[r²SCAN+rVV10] CdZnSn2Sb4 (I-4): vibrational entropy S_vib at T = 50 K = 65.6 J/(mol K), vibrational entropy S_vib at T = 100 K = 149.6 J/(mol K), vibrational entropy S_vib at T = 200 K = 268.0 J/(mol K), vibrational entropy S_vib at T = 298 K = 344.0 J/(mol K), vibrational entropy S_vib at T = 600 K = 480.8 J/(mol K), vibrational entropy S_vib at T = 1000 K = 582.4 J/(mol K)
[r²SCAN+U] CoMn4O8 (C2/m): vibrational entropy S_vib at T = 50 K = 9 J/(mol K), vibrational entropy S_vib at T = 100 K = 36 J/(mol K), vibrational entropy S_vib at T = 200 K = 117 J/(mol K), vibrational entropy S_vib at T = 298 K = 199 J/(mol K), vibrational entropy S_vib at T = 600 K = 387 J/(mol K), vibrational entropy S_vib at T = 1000 K = 545 J/(mol K)
[r²SCAN+U] epsilon-iron(III) oxide (Fe2O3): vibrational entropy S_vib at T = 50 K = 3.5 J/(mol K), vibrational entropy S_vib at T = 100 K = 18.0 J/(mol K), vibrational entropy S_vib at T = 200 K = 56.0 J/(mol K), vibrational entropy S_vib at T = 298 K = 90.0 J/(mol K), vibrational entropy S_vib at T = 600 K = 164.5 J/(mol K), vibrational entropy S_vib at T = 1000 K = 225.5 J/(mol K) [experiment: Fe2O3 (haematite, R-3c): standard entropy 87.4 J/(mol K) (298.15 K)]
[DFT (r2SCAN)] CaZrRuO6 (P-31c): vibrational entropy S_vib at T = 50 K = 17.1 J/(mol K), vibrational entropy S_vib at T = 100 K = 51.3 J/(mol K), vibrational entropy S_vib at T = 200 K = 125.1 J/(mol K), vibrational entropy S_vib at T = 298 K = 188.1 J/(mol K), vibrational entropy S_vib at T = 600 K = 324.9 J/(mol K), vibrational entropy S_vib at T = 1000 K = 434.7 J/(mol K)
[DFT (r2SCAN)] BeGeAsP (I212121): vibrational entropy S_vib at T = 50 K = 6.0 J/(mol K), vibrational entropy S_vib at T = 100 K = 23.6 J/(mol K), vibrational entropy S_vib at T = 200 K = 60.0 J/(mol K), vibrational entropy S_vib at T = 298 K = 90.0 J/(mol K), vibrational entropy S_vib at T = 600 K = 152.8 J/(mol K), vibrational entropy S_vib at T = 1000 K = 202.0 J/(mol K)
[r²SCAN+rVV10] Tl4CdI6 (P4/mnc): vibrational entropy S_vib at T = 50 K = 199 J/(mol K), vibrational entropy S_vib at T = 100 K = 364 J/(mol K), vibrational entropy S_vib at T = 200 K = 548 J/(mol K), vibrational entropy S_vib at T = 298 K = 656 J/(mol K), vibrational entropy S_vib at T = 600 K = 847 J/(mol K), vibrational entropy S_vib at T = 1000 K = 987 J/(mol K)
[DFT (r2SCAN)] ScInF6 (R-3): vibrational entropy S_vib at T = 50 K = 18.4 J/(mol K), vibrational entropy S_vib at T = 100 K = 61.6 J/(mol K), vibrational entropy S_vib at T = 200 K = 142.4 J/(mol K), vibrational entropy S_vib at T = 298 K = 204.8 J/(mol K), vibrational entropy S_vib at T = 600 K = 332.0 J/(mol K), vibrational entropy S_vib at T = 1000 K = 430.4 J/(mol K)
[r²SCAN+rVV10] antimony sulfide (Sb2S3) (P-1): vibrational entropy S_vib at T = 50 K = 33.0 J/(mol K), vibrational entropy S_vib at T = 100 K = 74.5 J/(mol K), vibrational entropy S_vib at T = 200 K = 138.0 J/(mol K), vibrational entropy S_vib at T = 298 K = 182.0 J/(mol K), vibrational entropy S_vib at T = 600 K = 265.5 J/(mol K), vibrational entropy S_vib at T = 1000 K = 328.5 J/(mol K) [experiment: Sb2S3 (orthorhombic, Pnma): standard entropy 182 J/(mol K)]
[r²SCAN+rVV10] BaAu2GeSe4 (I222): vibrational entropy S_vib at T = 50 K = 77.6 J/(mol K), vibrational entropy S_vib at T = 100 K = 163.2 J/(mol K), vibrational entropy S_vib at T = 200 K = 280.0 J/(mol K), vibrational entropy S_vib at T = 298 K = 354.4 J/(mol K), vibrational entropy S_vib at T = 600 K = 491.2 J/(mol K), vibrational entropy S_vib at T = 1000 K = 592.8 J/(mol K)
[r²SCAN+U+rVV10] Mn3In2F8 (C2/m): vibrational entropy S_vib at T = 50 K = 64 J/(mol K), vibrational entropy S_vib at T = 100 K = 152 J/(mol K), vibrational entropy S_vib at T = 200 K = 306 J/(mol K), vibrational entropy S_vib at T = 298 K = 416 J/(mol K), vibrational entropy S_vib at T = 600 K = 630 J/(mol K), vibrational entropy S_vib at T = 1000 K = 793 J/(mol K)
[DFT (r2SCAN)] SrPdIn (Pnma): vibrational entropy S_vib at T = 50 K = 22.2 J/(mol K), vibrational entropy S_vib at T = 100 K = 58.8 J/(mol K), vibrational entropy S_vib at T = 200 K = 105.9 J/(mol K), vibrational entropy S_vib at T = 298 K = 135.0 J/(mol K), vibrational entropy S_vib at T = 600 K = 186.6 J/(mol K), vibrational entropy S_vib at T = 1000 K = 224.7 J/(mol K)
[DFT (r2SCAN)] SrTaF7 (P21/m): vibrational entropy S_vib at T = 50 K = 23.4 J/(mol K), vibrational entropy S_vib at T = 100 K = 70.2 J/(mol K), vibrational entropy S_vib at T = 200 K = 156.6 J/(mol K), vibrational entropy S_vib at T = 298 K = 225.0 J/(mol K), vibrational entropy S_vib at T = 600 K = 365.4 J/(mol K), vibrational entropy S_vib at T = 1000 K = 477.0 J/(mol K)